{"formula": "rhombohedral C2O6SrZn", "sg": "R-3", "case": "n-type carriers", "xc": "HSE06 with spin–orbit coupling", "Seebeck coefficient at 900 K (doping 1e+18 per cm³) [μV/K]": -635, "Seebeck coefficient at 900 K (doping 1e+19 per cm³) [μV/K]": -437, "Seebeck coefficient at 900 K (doping 1e+20 per cm³) [μV/K]": -244, "Seebeck coefficient at 900 K (doping 1e+21 per cm³) [μV/K]": -87}
{"formula": "tetragonal strontium antimonide (Sr2Sb)", "sg": "I4/mmm", "case": "p-type conduction", "xc": "r2SCAN with spin–orbit coupling", "remark": "The undoped crystal's own electrons and holes change the coefficient by 10 μV/K or more up to 10²⁰ per cm³ at 300 K, up to 10²¹ at 600 K and up to 10²¹ at 900 K, and the second set's often at heavier doping and lower temperature too. Those values, of which some even have their sign reversed, hang on the overlap, and on giving electrons and holes the same relaxation time. r2SCAN can close a real gap", "Seebeck coefficient at 900 K (doping 1e+18 per cm³) [μV/K]": -12, "Seebeck coefficient at 900 K (doping 1e+19 per cm³) [μV/K]": -12, "Seebeck coefficient at 900 K (doping 1e+20 per cm³) [μV/K]": -8, "Seebeck coefficient at 900 K (doping 1e+21 per cm³) [μV/K]": 12}
{"formula": "orthorhombic lead monosulfide", "sg": "Cmcm", "case": "n-type carriers", "xc": "r2SCAN with spin–orbit coupling", "remark": "The undoped crystal's own electrons and holes change the coefficient by 10 μV/K or more up to 10¹⁸ per cm³ at 900 K, and the second set's often at heavier doping and lower temperature too. Those values hang on the gap, and on giving electrons and holes the same relaxation time. r2SCAN usually makes a gap too narrow. HSE06 gives these bands a gap of 1.29 eV", "Seebeck coefficient at 900 K (doping 1e+18 per cm³) [μV/K]": -654, "Seebeck coefficient at 900 K (doping 1e+19 per cm³) [μV/K]": -490, "Seebeck coefficient at 900 K (doping 1e+20 per cm³) [μV/K]": -295, "Seebeck coefficient at 900 K (doping 1e+21 per cm³) [μV/K]": -121}
{"formula": "tetragonal thulium cadmium germanide (Tm2CdGe2)", "sg": "P4/mbm", "case": "p-type conduction", "xc": "r2SCAN with spin–orbit coupling", "remark": "The undoped crystal's own electrons and holes change the coefficient by 10 μV/K or more up to 10²¹ per cm³ at 300 K, up to 10²¹ at 600 K and up to 10²¹ at 900 K, and the second set's often at heavier doping and lower temperature too. Those values, of which some even have their sign reversed, hang on the overlap, and on giving electrons and holes the same relaxation time. r2SCAN can close a real gap. In the DFT code and without spin-orbit coupling, HSE06 gives these bands no gap", "Seebeck coefficient at 900 K (doping 1e+18 per cm³) [μV/K]": 7, "Seebeck coefficient at 900 K (doping 1e+19 per cm³) [μV/K]": 7, "Seebeck coefficient at 900 K (doping 1e+20 per cm³) [μV/K]": 7, "Seebeck coefficient at 900 K (doping 1e+21 per cm³) [μV/K]": 8}
{"formula": "monoclinic O8P2SnSr", "sg": "C2/c", "case": "p-type conduction", "xc": "HSE06 with spin–orbit coupling", "Seebeck coefficient at 900 K (doping 1e+18 per cm³) [μV/K]": 773, "Seebeck coefficient at 900 K (doping 1e+19 per cm³) [μV/K]": 574, "Seebeck coefficient at 900 K (doping 1e+20 per cm³) [μV/K]": 377, "Seebeck coefficient at 900 K (doping 1e+21 per cm³) [μV/K]": 188}
{"formula": "chalcopyrite N2NaP", "case": "p-type conduction", "xc": "r2SCAN with spin–orbit coupling", "Seebeck coefficient at 900 K (doping 1e+18 per cm³) [μV/K]": 884, "Seebeck coefficient at 900 K (doping 1e+19 per cm³) [μV/K]": 686, "Seebeck coefficient at 900 K (doping 1e+20 per cm³) [μV/K]": 488, "Seebeck coefficient at 900 K (doping 1e+21 per cm³) [μV/K]": 289}
{"formula": "β-barium fluorozirconate", "case": "n-type carriers", "xc": "HSE06 with spin–orbit coupling", "remark": "The electrons are so heavy that they may hop rather than move in bands, which the calculation assumes", "Seebeck coefficient at 900 K (doping 1e+18 per cm³) [μV/K]": -842, "Seebeck coefficient at 900 K (doping 1e+19 per cm³) [μV/K]": -643, "Seebeck coefficient at 900 K (doping 1e+20 per cm³) [μV/K]": -445, "Seebeck coefficient at 900 K (doping 1e+21 per cm³) [μV/K]": -246}
{"formula": "monoclinic AsFO4Zr", "sg": "C2/m", "case": "n-type carriers", "xc": "HSE06 with spin–orbit coupling", "Seebeck coefficient at 900 K (doping 1e+18 per cm³) [μV/K]": -834, "Seebeck coefficient at 900 K (doping 1e+19 per cm³) [μV/K]": -635, "Seebeck coefficient at 900 K (doping 1e+20 per cm³) [μV/K]": -437, "Seebeck coefficient at 900 K (doping 1e+21 per cm³) [μV/K]": -242}
{"formula": "LiYCu2P2", "sg": "P-3m1", "case": "electrons", "xc": "HSE06 with spin–orbit coupling", "Seebeck coefficient at 900 K (doping 1e+18 per cm³) [μV/K]": -22, "Seebeck coefficient at 900 K (doping 1e+19 per cm³) [μV/K]": -23, "Seebeck coefficient at 900 K (doping 1e+20 per cm³) [μV/K]": -33, "Seebeck coefficient at 900 K (doping 1e+21 per cm³) [μV/K]": -48}
{"formula": "chalcopyrite silver selenogallate", "case": "p-type conduction", "xc": "r2SCAN with spin–orbit coupling", "remark": "The undoped crystal's own electrons and holes change the coefficient by 10 μV/K or more up to 10¹⁸ per cm³ at 900 K, and the second set's often at heavier doping and lower temperature too. Those values hang on the gap, and on giving electrons and holes the same relaxation time. r2SCAN usually makes a gap too narrow. HSE06 gives these bands a gap of 1.37 eV", "Seebeck coefficient at 900 K (doping 1e+18 per cm³) [μV/K]": 425, "Seebeck coefficient at 900 K (doping 1e+19 per cm³) [μV/K]": 501, "Seebeck coefficient at 900 K (doping 1e+20 per cm³) [μV/K]": 314, "Seebeck coefficient at 900 K (doping 1e+21 per cm³) [μV/K]": 153}
{"formula": "cubic cobalt arsenide sulfide", "sg": "P213", "case": "n-type carriers", "xc": "HSE06 with spin–orbit coupling", "Seebeck coefficient at 900 K (doping 1e+18 per cm³) [μV/K]": -814, "Seebeck coefficient at 900 K (doping 1e+19 per cm³) [μV/K]": -616, "Seebeck coefficient at 900 K (doping 1e+20 per cm³) [μV/K]": -418, "Seebeck coefficient at 900 K (doping 1e+21 per cm³) [μV/K]": -226}
{"formula": "monoclinic thallium lead zirconium selenide (Tl2PbZrSe4)", "sg": "C2/c", "case": "n-type carriers", "xc": "r2SCAN with spin–orbit coupling", "remark": "The undoped crystal's own electrons and holes change the coefficient by 10 μV/K or more up to 10¹⁸ per cm³ at 900 K, and the second set's often at heavier doping and lower temperature too. Those values hang on the gap, and on giving electrons and holes the same relaxation time. r2SCAN usually makes a gap too narrow. HSE06 gives these bands a gap of 0.82 eV", "Seebeck coefficient at 900 K (doping 1e+18 per cm³) [μV/K]": -212, "Seebeck coefficient at 900 K (doping 1e+19 per cm³) [μV/K]": -346, "Seebeck coefficient at 900 K (doping 1e+20 per cm³) [μV/K]": -180, "Seebeck coefficient at 900 K (doping 1e+21 per cm³) [μV/K]": -65}
{"formula": "monoclinic AsGeP", "sg": "P21", "case": "p-type conduction", "xc": "r2SCAN with spin–orbit coupling", "remark": "The undoped crystal's own electrons and holes change the coefficient by 10 μV/K or more up to 10¹⁸ per cm³ at 900 K, and the second set's often at heavier doping and lower temperature too. Those values hang on the gap, and on giving electrons and holes the same relaxation time. r2SCAN usually makes a gap too narrow. HSE06 gives these bands a gap of 1.42 eV", "Seebeck coefficient at 900 K (doping 1e+18 per cm³) [μV/K]": 670, "Seebeck coefficient at 900 K (doping 1e+19 per cm³) [μV/K]": 510, "Seebeck coefficient at 900 K (doping 1e+20 per cm³) [μV/K]": 315, "Seebeck coefficient at 900 K (doping 1e+21 per cm³) [μV/K]": 140}
{"formula": "tetragonal AgAs2In3S2", "sg": "P-4m2", "case": "n-type carriers", "xc": "r2SCAN with spin–orbit coupling", "remark": "The undoped crystal's own electrons and holes change the coefficient by 10 μV/K or more up to 10¹⁸ per cm³ at 600 K and up to 10¹⁹ at 900 K, and the second set's often at heavier doping and lower temperature too. Those values hang on the gap, and on giving electrons and holes the same relaxation time. r2SCAN usually makes a gap too narrow", "Seebeck coefficient at 900 K (doping 1e+18 per cm³) [μV/K]": -114, "Seebeck coefficient at 900 K (doping 1e+19 per cm³) [μV/K]": -120}
{"formula": "hexagonal cesium terbium sulfide (CsTbS2)", "sg": "P63/mmc", "case": "n-type carriers", "xc": "HSE06 hybrid DFT", "Seebeck coefficient at 900 K (doping 1e+18 per cm³) [μV/K]": -654, "Seebeck coefficient at 900 K (doping 1e+19 per cm³) [μV/K]": -456, "Seebeck coefficient at 900 K (doping 1e+20 per cm³) [μV/K]": -261, "Seebeck coefficient at 900 K (doping 1e+21 per cm³) [μV/K]": -95}
{"formula": "Ba6AsP3", "sg": "R3", "case": "electrons", "xc": "HSE06 with spin–orbit coupling", "Seebeck coefficient at 900 K (doping 1e+18 per cm³) [μV/K]": -481, "Seebeck coefficient at 900 K (doping 1e+19 per cm³) [μV/K]": -287, "Seebeck coefficient at 900 K (doping 1e+20 per cm³) [μV/K]": -121}